Simulation summary

MACE-MPA-0+D3(BJ) (machine-learned potential) run on monoclinic In2S3 (Cc, monoclinic) finished: unit cell volume (20 atoms) = 500.1 Å³
Stillinger-Weber (force field) run on orthorhombic HgZnTe2 (Pna21, orthorhombic) finished: unit cell volume = 494.9 Å³, number of formula units Z = 4